1. PaKRb2Se4 (P2/m, monoclinic): hybrid DFT (HSE06) calculated band gap 2.23 eV